DFT results

Compound  Symmetry  System  Functional  Remark  Result
amorphous Si79Mg21 oxynitride with 20% N  -  -  a learned potential  -  mass density (ρ) 2.551 g/cc; atomic number density 76.633 atoms/nm³; average cation coordination 4.136
MnAl3Ge  Pmm2  -  r2SCAN meta-GGA  -  calculated density 4.25 g/cc; energy above the convex hull of competing phases 87 meV/atom; crystal binding energy relative to isolated atoms 3.67 eV/atom; total density of states (TDOS) at E<sub>F</sub> 0.38 per eV per atom
O1 Zr4  R-3  -  r2SCAN meta-GGA  -  calculated density 6.61 g/cc; energy above the convex hull of competing phases 0 meV/atom; crystal binding energy relative to isolated atoms 6.33 eV/atom; total density of states (TDOS) at E<sub>F</sub> 0.34 per eV per atom
CeRuGe5  C2/m  -  r2SCAN meta-GGA  -  calculated density 7.32 g/cc; energy above the convex hull of competing phases 159 meV/atom; crystal binding energy relative to isolated atoms 4.52 eV/atom; total density of states (TDOS) at E<sub>F</sub> 0.45 per eV per atom
amorphous Ge48In13Se27Te12  -  -  r²SCAN+rVV10  a learned potential made the glass  mass density (ρ) 5.330 g/cc; elastic modulus (E) 42.821 GPa; average coordination number 3.403; mean bond distance 2.595 Å; energy of formation from the elements -0.106 eV/atom
Bi4 Sb2 Se3  P-3m1  -  HSE06+D3  -  calculated density 8.105 g/cc; average nearest-neighbor distance 2.957 Å; cell length a 4.280 Å; unit cell dimension c 17.00 Å; avg. NN distance at the Sb site (6 neighbors) 3.136 Å
CrPoI  P21/m  -  r²SCAN+rVV10  -  calculated density 6.99 g/cc; energy above the convex hull of competing phases -31 meV/atom; crystal binding energy relative to isolated atoms 2.97 eV/atom
BaNi2(AsO4)2  R-3  -  r²SCAN+U  -  calculated density 5.26 g/cc; energy above the convex hull of competing phases -30 meV/atom
Mo1 N2 Ti1  P-6m2  spin-paired calculation  HSE06 hybrid DFT  -  calculated density 7.49 g/cc
Bi3 La1 S6  P2<sub>1</sub>/m  -  r²SCAN+rVV10  -  calculated density 6.13 g/cc; energy above the convex hull of competing phases 3 meV/atom; crystal binding energy relative to isolated atoms 4.01 eV/atom
As5 La1 Si3  P-1  -  r²SCAN+rVV10  -  calculated density 4.69 g/cc; energy above the convex hull of competing phases 85 meV/atom; crystal binding energy relative to isolated atoms 4.19 eV/atom
Ba4Li3AgSb4  Imm2  -  r2SCAN meta-GGA  -  calculated density 5.038 g/cc; average nearest-neighbor distance 3.090 Å; cell length a 4.901 Å; lattice constant b 18.46 Å; unit cell dimension c 8.488 Å; avg. NN distance at the Sb site (3 neighbors) 2.830 Å
glassy Fe–Co–B (81 at.% Fe, 9 at.% Co and 10 at.% B)  -  -  r2SCAN meta-GGA  a learned potential made the glass  mass density (ρ) 7.57 g/cc
Cu1 O3 Sn2  P2<sub>1</sub>/m  -  r²SCAN+rVV10  -  calculated density 6.87 g/cc; energy above the convex hull of competing phases 77 meV/atom; crystal binding energy relative to isolated atoms 4.66 eV/atom; total density of states (TDOS) at E<sub>F</sub> 0.08 per eV per atom
LaPt2GaGe  I4mm  -  r2SCAN meta-GGA  -  calculated density 11.36 g/cc; average nearest-neighbor distance 2.688 Å; cell length a 4.385 Å; unit cell dimension c 10.21 Å; avg. NN distance at the Pt site (4 neighbors) 2.525 Å
Ge1 Ru3 Si3 Zr2  Amm2  -  r2SCAN meta-GGA  -  calculated density 7.666 g/cc; average nearest-neighbor distance 2.541 Å; cell length a 3.543 Å; lattice constant b 11.91 Å; unit cell dimension c 6.598 Å; avg. NN distance at the Ge site (5 neighbors) 2.699 Å